First-principles data

Mo3B2 [P4/mbm], (111) surface
functional: DFT (r2SCAN)
γ_surf: 3.08 J/m²

At4K3Tl [P63/mmc, hexagonal], (11-20) face
functional: r2SCAN+rVV10
γ_surf: 0.11 J/m²